phosphorene/ZrNI vdW heterojunction by r2SCAN+rVV10 with HSE06 band edges (remark: this method failed a lab check: barrier for holes) => barrier height for holes going from ZrNI to phosphorene -0.018 eV
GaSe/ZnPS3 vdW heterojunction by r2SCAN+rVV10 with HSE06 band edges (remark: this method failed a lab check: barrier for holes) => barrier height for holes going from ZnPS3 to GaSe -0.443 eV
WSSe on PtSe2 by r2SCAN+rVV10 with HSE06 band edges (remark: this method failed a lab check: barrier for holes) => barrier height for holes going from PtSe2 to WSSe -0.563 eV
WS2 on ZrSe3 by r2SCAN+rVV10 with HSE06 band edges (remark: this method failed a lab check: barrier for holes) => barrier height for holes going from ZrSe3 to WS2 0.028 eV